{"compound": "La₂MgIr₃Sn₄", "space_group": "No. 115", "system": "Mössbauer signal from 119Sn nuclei", "method": "r2SCAN", "mean isomer shift against CaSnO3 or SnO2 [mm/s]": 1.59}
{"compound": "Sn₂SCl₂", "space_group": "No. 11", "system": "Mössbauer signal from 119Sn nuclei", "method": "r2SCAN+rVV10", "mean isomer shift against CaSnO3 or SnO2 [mm/s]": 3.45}